DFT results

strontium iridium niobium oxide (Sr2IrNbO6) (space group C2/m, No. 12), electron transport / HSE06 + SOC / maximum power factor per unit relaxation time (PF/τ) at room temperature 22 ×10¹⁰ W/(m K² s) / maximum power factor per unit relaxation time (PF/τ) at 600 K 42 ×10¹⁰ W/(m K² s) / maximum power factor per unit relaxation time (PF/τ) at 900 K 54 ×10¹⁰ W/(m K² s)